Computed values

- monoclinic MgSi2B12 [#8]: r2SCAN magnetic moment 0.00 μB/formula unit
- trigonal Pd5Tl2Se6 [#164]: r2SCAN magnetic moment 0.00 μB/formula unit
- orthorhombic NaZnSiO4H [#19]: r2SCAN magnetic moment 0.00 μB/formula unit
- orthorhombic NpAs2 [#64]: PBEsol (remark: another spin order may be lower) magnetic moment 3.60 μB/formula unit
- rhombohedral Gd2NaF7 [#166]: r2SCAN magnetic moment 0.00 μB/formula unit
- hexagonal Ti3Se3S [#176]: r2SCAN magnetic moment 0.00 μB/formula unit
- orthorhombic MoMnO4 [#65]: LDA magnetic moment 2.23 μB/formula unit
- hexagonal V4Se3S [#187]: r2SCAN magnetic moment 0.00 μB/formula unit
- tetragonal IrNiHf4 [#97]: r2SCAN (remark: the magnetic order is undecided) magnetic moment 0.46 μB/formula unit
- orthorhombic In4MgSc5 [#47]: r2SCAN magnetic moment 0.00 μB/formula unit
- cubic SnCoMn2 [#216]: HSE03 (remark: other calculations of this phase find no net moment) magnetic moment 9.10 μB/formula unit
- triclinic AuSbF8 [#2]: r²SCAN+rVV10 magnetic moment 0.00 μB/formula unit
- tetragonal Zn4HgSeS4 [#82]: r²SCAN+rVV10 magnetic moment 0.00 μB/formula unit
- cubic CoIrMnGe [#216]: PBEsol magnetic moment 5.00 μB/formula unit
- Li2PaPuCl8 [P-1]: r²SCAN+rVV10 magnetic moment 7.00 μB/formula unit
- tetragonal PdNb2 [#139]: r2SCAN magnetic moment 0.00 μB/formula unit
- Ag2Hg2GeO5 [P-4]: r²SCAN+rVV10 magnetic moment 0.00 μB/formula unit
- HfPd2Co [P4/mmm]: LDA (remark: other calculations of this phase find no net moment) magnetic moment 0.69 μB/formula unit
- spinel Ga2CuO4 [#227]: LDA (remark: not the ground state) magnetic moment 0.00 μB/formula unit
- orthorhombic Mo3In2O12 [#60]: r²SCANh magnetic moment 0.00 μB/formula unit
- monoclinic Ga2SiO5 [#14]: r2SCAN magnetic moment 0.00 μB/formula unit
- rhombohedral Al4AgCo2 [#166]: PBEsol+SOC (remark: another spin order may be lower) magnetic moment 1.15 μB/formula unit
- monoclinic Zr4Sr4O11 [#6]: r2SCAN magnetic moment 0.00 μB/formula unit
- monoclinic MoV3CaLiO12 [#12]: r²SCAN+rVV10 magnetic moment 0.00 μB/formula unit